First-principles data

B2 YIr (Pm-3m) was studied in BEEF-vdW, where its spin moment of Ir equals 0.00 μB.